r2SCAN+rVV10 gives AgPtTe4 (P2/m) a number of 5p electrons per tellurium atom in filled states of 4.2 and an occupied Te 5p band centre relative to E_F of -3.46 eV. r2SCAN+U shifted to the HSE06 gap predicts that Mn3VO8 (Cmc21) has a static index of refraction (electronic only) of 2.59, a clamped-ion dielectric permittivity ε(∞) of 6.69, a refractive index n (λ = 589 nm) of 2.87, a birefringence Δn at long wavelengths of 0.140, a Δn at 589 nm of 0.298 and a direct absorption onset at α = 1 μm⁻¹ of 2.29 eV.